First-principles data

Formula; Space group; Method; Remark; Net moment [μB/formula unit]
Eu2HfO5; Cc; r²SCAN; -; 12.0
Hf2N2Te; P63/mmc; HSE06; -; 0.00
2H-NbS₂; P6₃/mmc, hexagonal; optB86b-vdW; -; 0.00
tetragonal TiFeAl; I4mm, tetragonal; PBEsol; other calculations of this phase find no net moment; 0.84
trigonal LaPr₄GaH₄; P3̄m1, trigonal; PBEsol; 4f moments left out; 0.00
hexagonal Rh₃Co₃Al₂; P6̄m2, hexagonal; r²SCAN; another spin order may be lower; 7.06
NiAs2O6; P-31m; LDA; other calculations of this phase find no net moment; 2.00
monoclinic Na₂GeP₂Se₆; C2/m, monoclinic; r2SCAN+rVV10; -; 0.00
triclinic FePtNi; P1, triclinic; PBE; another spin order may be lower; 3.88
tetragonal HfCuAg₂; P4, tetragonal; r²SCAN; the magnetic order is undecided; 0.07
LuSbO4; P-1; r²SCAN; -; 0.00
monoclinic Pb₃GeO₅; P2₁, monoclinic; r2SCAN+rVV10; -; 0.00
tetragonal Si₁₁As₄; P4̄m2, tetragonal; r²SCAN; -; 0.00
V2Sn3Te10; C2/m; HSE06+D3(BJ); another spin order may be lower; 3.48
tetragonal ThNBr; P4/nmm, tetragonal; revTPSS; -; 0.00
cubic WNi₇; Fm3̄m, cubic; HSE06; "doubtful: the run may have ended in a false, metastable or unconverged electronic or spin state; another spin order may be lower"; 2.19
monoclinic Mg₃Ti₂O₇; C2/m, monoclinic; HSEsol; -; 0.00
TiTa4Fe6Sb5; R3m; r²SCAN; -; 0.99
RbNa2AlH6; R3; PBEsol; -; 0.00
monoclinic Mg₂Si₂AsP₃; C2, monoclinic; HSE06; -; 0.00
Ag7Sn; Fm-3m; r2SCAN+rVV10; -; 0.00
TlCrO2; R-3m; r2SCAN+rVV10; -; 2.83
Sr3MnFeO7; I4mm; r2SCAN+rVV10; -; 6.85
tetragonal Nd₃Si₆N₁₁; P4bm, tetragonal; HSEsol; 4f moments left out; 0.00